Simulation summary

ZnRuNb6 (I4/mmm, No. 139), 99Ru Mössbauer resonance / DFT-r2SCAN / Ru isomer shift δ (vs. Ru metal): 0.12 mm/s / e²qQ for Ru: -0.31 mm/s / Vzz(Ru): -4.01 ×10²¹ V/m² / Ru quadrupolar asymmetry parameter ηQ: 0.00